Computed values

formula & symmetry & functional & remark & result \\
\hline
CsCaCu3F12 & R-3m, no. 166 & r2SCAN meta-GGA & - & cell volume (hexagonal axes, Z = 6) 1691 Å³; volume per atom 16.58 Å³ \\
VMnZn6 & P4/mmm, no. 123 & DFT (PBEsol) & doubtful & cell volume (Z = 1) 105.0 Å³; volume per atom 13.12 Å³ \\
Tl2I3O3 & Cm & r²SCAN+rVV10 & - & cell volume (32 atoms) 853.8 Å³; volume per atom 26.68 Å³ \\
Rh3Al & P4/mbm, no. 127 & vdW-DF3-opt2 & - & cell volume (Z = 2) 110.2 Å³ \\